{"formula": "B1 Ba1 Cu1 Gd1 O5", "sg": "P4bm", "xc": "r2SCAN", "electron effective mass m* [m_e]": 1.00}